DFT results

KFe2Br8 (C2/m, #12)
functional: r²SCAN+U+rVV10
unit-cell volume (22 atoms): 803.2 Å³

RbCu2UBr8 (P-1, #2)
functional: r²SCAN+U
unit cell volume: 419.9 Å³
number of atoms in the cell: 12

Ni3InP5 (P2_12_12_1, #19)
functional: r²SCAN+rVV10
cell volume (36 atoms): 518.8 Å³

AlTaO4 (P-4m2, #115)
functional: MACE-MPA-0 (machine-learned potential)
unit cell volume: 61.09 Å³
number of atoms in the cell: 6

epsilon-FeSi (P213)
functional: r²SCAN+rVV10
volume of the unit cell: 84.89 Å³
number of formula units Z: 4
volume per atom: 10.61 Å³

Rh2VGe (I4/mmm)
functional: PBE
unit cell volume: 111.4 Å³
number of atoms in the cell: 8

ordered Cd0.6Zn0.1Hg0.3Se0.2Te0.8 (Pm, #6)
functional: PBEsol
cell volume (20 atoms): 647.6 Å³
volume per atom: 32.38 Å³

In2Ga2As3P (Pm)
functional: PBE
volume of the conventional unit cell: 206.4 Å³
number of formula units Z: 1
volume per atom: 25.80 Å³

MgAu4 (Imma, #74)
functional: r²SCAN
volume of the conventional unit cell (Z = 4): 354.8 Å³

Si6CSn5 (Cm)
functional: PBE
unit cell volume: 535.8 Å³
number of atoms in the cell: 24

SrCaSn2TeS3 (Pm, #6)
functional: r²SCAN
unit-cell volume: 230.2 Å³
number of formula units Z: 1

Zn3Ga2O6 (R3m, #160)
functional: MACE-MPA-0 (machine-learned potential)
conventional cell volume (hexagonal axes, Z = 3): 382.8 Å³
volume per atom: 11.60 Å³